Simulation summary

* BiAgRbBr6 [C2]: r2SCAN+rVV10 Vzz at the Rb nucleus -0.62 ×10²¹ V/m², quadrupole asymmetry parameter for rubidium 0.57, Rb quadrupolar coupling magnitude 1.99 MHz, highest pure quadrupole resonance frequency of rubidium 1.05 MHz, Vzz at the Ag nucleus -5.48 ×10²¹ V/m², quadrupole asymmetry parameter for silver 0.06
* Pt2SrBa2 [C2/m]: DFT-r2SCAN Vzz at the Ba nucleus -6.29 ×10²¹ V/m², quadrupole asymmetry parameter for barium 0.68, Ba quadrupolar coupling magnitude 35.9 MHz, highest pure quadrupole resonance frequency of barium 19.3 MHz, Vzz at the Sr nucleus 10.5 ×10²¹ V/m², quadrupole asymmetry parameter for strontium 0.01
* C16H34Cu2N8O2PtS4 [P-1]: r2SCAN+rVV10 Vzz at the Cu nucleus -8.42 ×10²¹ V/m², quadrupole asymmetry parameter for copper 0.18, Cu quadrupolar coupling magnitude 44.8 MHz, highest pure quadrupole resonance frequency of copper 22.5 MHz, Vzz at the O nucleus 9.87 ×10²¹ V/m², quadrupole asymmetry parameter for oxygen 0.72
* VNiO4 [Imma]: r2SCAN+U Vzz at the Ni nucleus -2.53 ×10²¹ V/m², quadrupole asymmetry parameter for nickel 0.91, Ni quadrupolar coupling magnitude 9.92 MHz, highest pure quadrupole resonance frequency of nickel 5.60 MHz, Vzz at the V nucleus 3.74 ×10²¹ V/m², quadrupole asymmetry parameter for vanadium 0.03
* Ni4Ca2AsP3 [P-4m2]: DFT-r2SCAN Vzz at the Ca nucleus 0.75 ×10²¹ V/m², quadrupole asymmetry parameter for calcium 0.06, Ca quadrupolar coupling magnitude 0.740 MHz, highest pure quadrupole resonance frequency of calcium 0.158 MHz, Vzz at the As nucleus -15.6 ×10²¹ V/m², quadrupole asymmetry parameter for arsenic 0.00
* In3Ti3Zr [P63/m]: DFT-r2SCAN Vzz at the Zr nucleus 6.09 ×10²¹ V/m², quadrupole asymmetry parameter for zirconium 0.11, Zr quadrupolar coupling magnitude 25.9 MHz, highest pure quadrupole resonance frequency of zirconium 7.76 MHz, Vzz at the Ti nucleus 2.58 ×10²¹ V/m², quadrupole asymmetry parameter for titanium 0.63
* BiCaSr2O6 [C2/m]: DFT-r2SCAN Vzz at the Sr nucleus -4.69 ×10²¹ V/m², quadrupole asymmetry parameter for strontium 0.42, Sr quadrupolar coupling magnitude 34.6 MHz, highest pure quadrupole resonance frequency of strontium 5.68 MHz, Vzz at the Ca nucleus -1.24 ×10²¹ V/m², quadrupole asymmetry parameter for calcium 0.69
* NbWMo [C2/m]: DFT-r2SCAN Vzz at the Mo nucleus 0.23 ×10²¹ V/m², quadrupole asymmetry parameter for molybdenum 0.41, Mo quadrupolar coupling magnitude 0.121 MHz, highest pure quadrupole resonance frequency of molybdenum 0.035 MHz
* Mg4Pt2GeSi [P-6m2]: DFT-r2SCAN Vzz at the Ge nucleus 16.0 ×10²¹ V/m², quadrupole asymmetry parameter for germanium 0.00, Ge quadrupolar coupling magnitude 75.9 MHz, highest pure quadrupole resonance frequency of germanium 12.6 MHz, Vzz at the Si nucleus 5.66 ×10²¹ V/m², quadrupole asymmetry parameter for silicon 0.00
* Sc5Se4 [I4/m]: DFT-r2SCAN Vzz at the Se nucleus 1.86 ×10²¹ V/m², quadrupole asymmetry parameter for selenium 0.68
* Zn2ZrGe2 [Cmcm]: DFT-r2SCAN Vzz at the Zr nucleus 0.84 ×10²¹ V/m², quadrupole asymmetry parameter for zirconium 0.14, Zr quadrupolar coupling magnitude 3.57 MHz, highest pure quadrupole resonance frequency of zirconium 1.07 MHz
* Al7CuLaCa [P4mm]: DFT-r2SCAN Vzz at the Ca nucleus 1.16 ×10²¹ V/m², quadrupole asymmetry parameter for calcium 0.00, Ca quadrupolar coupling magnitude 1.14 MHz, highest pure quadrupole resonance frequency of calcium 0.245 MHz, Vzz at the La nucleus 5.81 ×10²¹ V/m², quadrupole asymmetry parameter for lanthanum 0.00
* YFe10Si2 [Immm]: DFT-r2SCAN Vzz at the Y nucleus 5.36 ×10²¹ V/m², quadrupole asymmetry parameter for yttrium 0.82, Vzz at the Si nucleus -3.11 ×10²¹ V/m², quadrupole asymmetry parameter for silicon 0.64
* K2C4O2S2·2H2O [P21/c]: r2SCAN+rVV10 Vzz at the K nucleus -1.26 ×10²¹ V/m², quadrupole asymmetry parameter for potassium 0.82, K quadrupolar coupling magnitude 1.83 MHz, highest pure quadrupole resonance frequency of potassium 1.01 MHz, Vzz at the S nucleus -16.3 ×10²¹ V/m², quadrupole asymmetry parameter for sulfur 0.84
* CrInFeF6 [C2]: r2SCAN+U Vzz at the Fe nucleus 18.9 ×10²¹ V/m², quadrupole asymmetry parameter for iron 0.36, Vzz at the In nucleus -2.62 ×10²¹ V/m², quadrupole asymmetry parameter for indium 0.22, In quadrupolar coupling magnitude 49.0 MHz, highest pure quadrupole resonance frequency of indium 8.13 MHz
* PbPd2La2 [P4/mbm]: DFT-r2SCAN Vzz at the La nucleus 3.15 ×10²¹ V/m², quadrupole asymmetry parameter for lanthanum 0.20, La quadrupolar coupling magnitude 15.7 MHz, highest pure quadrupole resonance frequency of lanthanum 3.35 MHz, Vzz at the Pd nucleus 12.9 ×10²¹ V/m², quadrupole asymmetry parameter for palladium 0.19
* GaBiSr3O6 [P21/c]: DFT-r2SCAN Vzz at the Bi nucleus -52.1 ×10²¹ V/m², quadrupole asymmetry parameter for bismuth 0.24, Bi quadrupolar coupling magnitude 532 MHz, highest pure quadrupole resonance frequency of bismuth 88.2 MHz, Vzz at the Ga nucleus 8.54 ×10²¹ V/m², quadrupole asymmetry parameter for gallium 0.08
* CrNiSb2 [P-3m1]: DFT-r2SCAN Vzz at the Cr nucleus -3.16 ×10²¹ V/m², quadrupole asymmetry parameter for chromium 0.00, Cr quadrupolar coupling magnitude 11.5 MHz, highest pure quadrupole resonance frequency of chromium 5.73 MHz, Vzz at the Ni nucleus -1.38 ×10²¹ V/m², quadrupole asymmetry parameter for nickel 0.00
* Tl2F5 [C2/c]: DFT-r2SCAN Vzz at the Tl nucleus 9.05 ×10²¹ V/m², quadrupole asymmetry parameter for thallium 0.51
* In2Ag2MgLa [P-3m1]: DFT-r2SCAN Vzz at the La nucleus -2.78 ×10²¹ V/m², quadrupole asymmetry parameter for lanthanum 0.00, La quadrupolar coupling magnitude 13.8 MHz, highest pure quadrupole resonance frequency of lanthanum 2.97 MHz, Vzz at the Mg nucleus -0.24 ×10²¹ V/m², quadrupole asymmetry parameter for magnesium 0.00
* C5H7Br2ClN2O [P21/c]: r2SCAN+rVV10 Vzz at the O nucleus -13.4 ×10²¹ V/m², quadrupole asymmetry parameter for oxygen 0.85, O quadrupolar coupling magnitude 8.27 MHz, highest pure quadrupole resonance frequency of oxygen 2.24 MHz, Vzz at the Cl nucleus 1.55 ×10²¹ V/m², quadrupole asymmetry parameter for chlorine 0.76
* AlInZnY2 [P21/m]: DFT-r2SCAN Vzz at the Zn nucleus 3.43 ×10²¹ V/m², quadrupole asymmetry parameter for zinc 0.49, Zn quadrupolar coupling magnitude 10.1 MHz, highest pure quadrupole resonance frequency of zinc 2.91 MHz, Vzz at the In nucleus 8.18 ×10²¹ V/m², quadrupole asymmetry parameter for indium 0.30
* gamagarite (Ba2FeV2O9H): r2SCAN+U Vzz at the Fe nucleus 4.39 ×10²¹ V/m², quadrupole asymmetry parameter for iron 0.31, Vzz at the H nucleus 3.32 ×10²¹ V/m², quadrupole asymmetry parameter for hydrogen 0.03, H quadrupolar coupling magnitude 0.230 MHz, highest pure quadrupole resonance frequency of hydrogen 0.174 MHz
* SnCdAg2Te4 [I-42m]: r2SCAN+rVV10 Vzz at the Ag nucleus -1.67 ×10²¹ V/m², quadrupole asymmetry parameter for silver 0.00, Vzz at the Cd nucleus 1.96 ×10²¹ V/m², quadrupole asymmetry parameter for cadmium 0.00, Vzz at the Sn nucleus 0.53 ×10²¹ V/m², quadrupole asymmetry parameter for tin 0.00